r2SCAN+U gives an orthorhombic CoCrF5(010) slab (Immm) (F-terminated, with CoCrF3 beneath, from the bulk band edges) an E_vac − E_VBM of 7.34 eV.
r2SCAN+rVV10 gives triclinic C8H11BF4N6O2 (P-1) an average atomic basin volume of carbon from Bader analysis of 7.5 Å^3, an average atomic basin volume of hydrogen from Bader analysis of 3.5 Å^3, an average atomic basin volume of boron from Bader analysis of 1.0 Å^3, an average atomic basin volume of oxygen from Bader analysis of 17.0 Å^3, an average atomic basin volume of nitrogen from Bader analysis of 14.4 Å^3 and an average atomic basin volume of fluorine from Bader analysis of 15.4 Å^3.